## triclinic C12H10CdN6O3 (P-1)
hybrid DFT (HSE06) results
calculated E_gap: 4.03 eV